ordered LiTa0.25Nb0.75O3 (space group R3, rhombohedral); r²SCAN; elastic constant (C15) -0.3 GPa
Ag5Bi2O6 (space group P-31m, trigonal); r²SCAN; elastic constant (C11) 113 GPa; elastic constant (C12) 91.0 GPa; elastic constant (C13) 84.8 GPa; elastic constant (C33) 180 GPa; elastic constant (C44) 8.0 GPa; elastic constant (C15) -2.2 GPa
La2AuGaTe5 (space group Cmc21, orthorhombic); r2SCAN+rVV10; elastic constant (C11) 100 GPa; elastic constant (C12) 38.7 GPa; elastic constant (C13) 33.9 GPa; elastic constant (C22) 56.9 GPa; elastic constant (C23) 21.6 GPa; elastic constant (C33) 70.5 GPa
BaP8 (space group P-1, triclinic); r²SCAN; elastic constant (C44) 37.5 GPa; elastic constant (C55) 24.5 GPa; elastic constant (C66) 29.7 GPa; elastic constant (C14) -3.2 GPa; elastic constant (C15) -2.0 GPa; elastic constant (C16) 2.8 GPa
SrSeO4 (space group P21/c); r²SCAN; elastic constant (C46) -7.0 GPa
Y2IrPd (space group Fm-3m, cubic); r²SCAN; elastic constant (C11) 170 GPa; elastic constant (C12) 91.9 GPa; elastic constant (C44) 42.5 GPa
PbSe3 (space group P21/m, monoclinic); r2SCAN+rVV10; elastic constant (C46) 1.4 GPa
V2CoPt6 (space group Fmmm, orthorhombic); r²SCAN; elastic constant (C44) 93.5 GPa; elastic constant (C55) 170 GPa; elastic constant (C66) 100 GPa
Sr2FeF7 (space group P21/c, monoclinic); r2SCAN+U; elastic constant (C46) 1.3 GPa
SrMg3TiN4 (space group Cm, monoclinic); r²SCAN; elastic constant (C46) 4.1 GPa
MnFeCo2 (space group P4/mmm); r²SCAN; elastic constant (C11) 383 GPa; elastic constant (C12) 88.9 GPa; elastic constant (C13) 143 GPa; elastic constant (C33) 330 GPa; elastic constant (C44) 154 GPa; elastic constant (C66) 92.7 GPa
CuSi2P3 (space group Cc, monoclinic); r²SCAN; elastic constant (C46) -16.6 GPa